Computed values

r²SCAN+rVV10 run on tetragonal RbMnO2 (space group I-42d) finished: magnetic moment = 0.00 μB/formula unit
r²SCAN+D3(BJ) run on rhombohedral Cu2RhCl6 (space group R-3) (remark: another spin order may be lower) finished: total magnetic moment = 1.00 μB per formula unit
AM05 run on orthopyroxene MnGeO3 (remark: in its own antiferromagnetic order) finished: total magnetization per formula unit = 0.00 μB
LDA run on cubic Ni2RhCo (space group Fm-3m) (remark: another spin order may be lower) finished: total spin moment per formula unit = 3.26 μB
r²SCAN+rVV10 run on monoclinic In3AsSe3 (space group Cm) finished: magnetic moment = 0.00 μB/formula unit
r2SCAN run on hexagonal V2CdC (space group P6_3/mmc) (remark: the magnetic order is undecided) finished: magnetic moment = 0.2 μB per formula unit
r2SCAN run on YCuMgS3 (space group Cmcm) finished: total magnetic moment per formula unit = 0.00 μB
PBE run on BeB5P3 (space group P-43m) finished: magnetic moment = 0.00 μB/formula unit
PBEsol run on Heusler FeCo2Ga finished: net moment = 4.98 μB/formula unit
r2SCAN run on monoclinic TlGdBeF6 (space group P2_1/m) finished: magnetic moment = 7.00 μB/formula unit
r2SCAN run on tetragonal TbCoAgB2 (space group I-4m2) (remark: another spin order may be lower) finished: magnetic moment = 7.50 μB per formula unit
r2SCAN run on trigonal Gd2AuO3F (space group P3m1) finished: magnetic moment = 0.00 μB/formula unit
HSE06 run on cubic Cs2LiLuCl6 (space group Fm-3m) finished: net moment = 0.00 μB/formula unit
r²SCAN+rVV10 run on orthorhombic Sr2BeSb2 (space group Pmmn) finished: total spin moment = 0.00 μB per formula unit
r²SCAN+rVV10 run on CsAg3S2 (space group P-3m1) finished: total spin moment per formula unit = 0.00 μB
r2SCAN run on Ba2Ti5O9 (space group P4/mmm) (remark: the magnetic order is undecided) finished: total spin moment per formula unit = 0.37 μB